1. A15 Mo3Ge in Pm-3n, gap: HSE06: Meep, on PBEsol two-pitch best-focus delta of the mask 7.7 nm, contrast for dense lines and spaces on the mask 92.2 %
2. cubic PtAu7 in Fm-3m, gap: HSE06: an index that was given by hand (remark: with an index that was given by hand) two-pitch best-focus delta of the mask 14.1 nm, film thickness required to reach an optical density of 3 at 193 nm 78 nm, contrast for dense lines and spaces on the mask 99.6 %, n (film, λ = 193 nm) 2.90, optical constant k of the film at 193 nm 1.30